DFT results

r2SCAN run on AgPtScO4 [Imma] finished: electrons per atom (filled shells, Ag 4d) = 9.8, band centre from the valence band top (filled shells, Ag 4d) = -1.88 eV, electrons per atom (filled shells, Pt 5d) = 7.7, band centre from the valence band top (filled shells, Pt 5d) = -4.00 eV, electrons per atom (filled shells, Sc 3d) = 1.1, band centre from the valence band top (filled shells, Sc 3d) = -3.97 eV
an estimate of Ce³⁺'s light (r2SCAN+U ΔSCF and a learned potential's force constants) run on calcium ferrite-type CaAl2O4 [Pnma] finished: estimated Stokes shift of Ce³⁺ = 0.37 eV, estimated width of each of Ce³⁺'s two emission bands at 300 K = 252 meV